DFT results

r2SCAN with HSE06 band edges gives a native O interstitial in wolframite-type magnesium molybdate [P2/c, No. 13] a zero-phonon line for electron capture in charge state +1 of 2.39 eV, a relaxation energy for electron capture in charge state +1 of 1.28 eV, a ⟨ħω⟩ (e⁻ capture, initial q = +1) of 70 meV, a lower bound on the HR factor for electron capture at charge +1 of 18.3, a classical energy barrier to non-radiative electron capture by the defect in charge state +1 of 0.24 eV and a PL band maximum ħω_max for radiative capture of a CBM electron in charge state +1 of 1.11 eV.
r2SCAN gives Rb2RuO4 [Pnma] a largest sphere-integrated spin magnetic moment of 0.79 μ_B and an energy of the lowest competing magnetic order relative to the lowest altermagnetic order of -1.9 meV per magnetic atom.
r2SCAN+rVV10 predicts that monoclinic Ca5GeSe6 [C2/m, No. 12] has a vibrational Helmholtz free energy at 50 K of 26 meV atom⁻¹, a vibrational Helmholtz free energy at 100 K of 22 meV atom⁻¹, a vibrational Helmholtz free energy at 200 K of 0.0 meV atom⁻¹, a vibrational Helmholtz free energy at 298 K of -32 meV atom⁻¹, a vibrational Helmholtz free energy at 600 K of -176 meV atom⁻¹ and a vibrational Helmholtz free energy at 1000 K of -426 meV atom⁻¹.
r2SCAN+rVV10 gives tetragonal BaAuBi [I4_1md, No. 109] a NN Au–Bi separation of 2.79 Å and a NN Ba–Au separation of 3.68 Å.
r2SCAN predicts that monoclinic CaMg2F6 [C2/m, No. 12] has a vibrational Helmholtz free energy at 50 K of 55 meV atom⁻¹, a vibrational Helmholtz free energy at 100 K of 54 meV atom⁻¹, a vibrational Helmholtz free energy at 200 K of 43 meV atom⁻¹, a vibrational Helmholtz free energy at 298 K of 25 meV atom⁻¹, a vibrational Helmholtz free energy at 600 K of -70 meV atom⁻¹ and a vibrational Helmholtz free energy at 1000 K of -253 meV atom⁻¹.
r2SCAN gives a (2-1-13)-oriented rhombohedral YRhW3O12 surface [R-3, No. 148] (remark: perhaps lowered by a distortion) a surface energy σ of 0.67 J m-2.
r2SCAN gives monoclinic Sc3Ag2Zn4 [C2/m, No. 12] a lightness in the CIE L*a*b* color space of 77, an a* of 4, a CIE b* of 3 and a CIELAB chroma C* of 5.
r2SCAN+rVV10 gives P213 PdGa(111) on P-3m1 CaZn2P2(0001) (remark: this method failed a lab check: work of separation) a work of separation of 1.94 J m-2.
r2SCAN predicts that orthorhombic ordered InSn0.5Si0.5P2 [Fmm2, No. 42] (at T = 300 K) (remark: metallic, and in good metals electrons carry most of the heat; the lattice part leaves out scattering by electrons, so may be too high) has a lattice thermal conductivity along the a axis of 9.1 W/m·K, a lattice contribution to the b-axis thermal conductivity of 8.7 W/m·K and a κL,c of 6.9 W/m·K.
PBEsol gives tetragonal Rb2TeO2F4 [I4/m, No. 87] (-2.4% uniaxial strain parallel to [001]) a lowest q = 0 optical phonon frequency ν_opt (minus sign if imaginary) of 63.11 cm^-1, an ε∞ (isotropic average) of 2.210, a static refractive index n(0) averaged over directions of 1.487 and a birefringence (ne − no) of 0.044.
r2SCAN predicts that orthorhombic SrIrGe2 [Cmcm, No. 63] has an elastic constant C11 of 136 GPa, an elastic constant C12 of 55.8 GPa, an elastic constant C13 of 60.2 GPa, an elastic constant C22 of 171 GPa, an elastic constant C23 of 91.5 GPa and an elastic constant C33 of 119 GPa.
optB86b-vdW predicts that triclinic Ca3Hf3Sb2P4 [P-1, No. 2] has an average DOS within approximately ±0.4 eV of the Fermi level of 0.215 states/eV per atom.